DFT results

1. LiBrO3 [P21]: r²SCAN+rVV10 average Li Bader charge 0.91 e, average Br Bader charge 2.17 e, average O Bader charge -1.03 e
2. strontium ruthenium fluoride SrRuF5 [C2/c]: r²SCAN average Sr Bader charge 1.75 e, average Ru Bader charge 1.84 e, average F Bader charge -0.72 e
3. Cs2TiTeSe2 [Cmcm]: r²SCAN+rVV10 average Cs Bader charge 0.78 e, average Ti Bader charge 1.66 e, average Te Bader charge -1.07 e, average Se Bader charge -1.08 e
4. Sr-Pt-Zn compound Sr2PtZn [P2_1/m]: r²SCAN average Sr Bader charge 1.28 e, average Pt Bader charge -1.92 e, average Zn Bader charge -0.65 e
5. rubidium cadmium rhodium chloride RbCdRhCl6 [P312]: r²SCAN+rVV10 average Rb Bader charge 0.89 e, average Cd Bader charge 1.21 e, average Rh Bader charge 1.04 e, average Cl Bader charge -0.52 e
6. IrZn13 [C2/m]: r²SCAN average Ir Bader charge -1.30 e, average Zn Bader charge 0.10 e
7. LuRhF6 [Fm-3m]: r²SCAN average Lu Bader charge 2.40 e, average Rh Bader charge 1.78 e, average F Bader charge -0.70 e
8. Ti-Al compound TiAl [Cmcm]: r²SCAN average Ti Bader charge 0.91 e, average Al Bader charge -0.91 e
9. Ti5Co3 [P4/mmm]: r²SCAN average Ti Bader charge 0.90 e, average Co Bader charge -1.40 e
10. Zr-Cu-Ga compound Zr2CuGa2 [P4/mbm]: r²SCAN average Zr Bader charge 1.34 e, average Cu Bader charge -0.68 e, average Ga Bader charge -0.99 e
11. Sc-Pd-Zn compound Sc4Pd5Zn [P4/mmm]: r²SCAN average Sc Bader charge 1.60 e, average Pd Bader charge -1.35 e, average Zn Bader charge 0.32 e
12. Ba-Zn-Ga compound Ba2ZnGa2 [Immm]: r²SCAN average Ba Bader charge 1.12 e, average Zn Bader charge -0.41 e, average Ga Bader charge -0.91 e
13. Cu-Ag compound Cu3Ag [C2/c]: r²SCAN average Cu Bader charge 0.04 e, average Ag Bader charge -0.13 e
14. Sr-Zn-Al compound SrZn3Al [I4mm]: r²SCAN average Sr Bader charge 1.36 e, average Zn Bader charge -0.58 e, average Al Bader charge 0.39 e
15. Fe4Ni15Ir [P4/mmm]: r²SCAN average Fe Bader charge 0.52 e, average Ni Bader charge -0.10 e, average Ir Bader charge -0.54 e
16. TaFeRu2 [P4/mmm]: r²SCAN average Ta Bader charge 1.33 e, average Fe Bader charge 0.53 e, average Ru Bader charge -0.93 e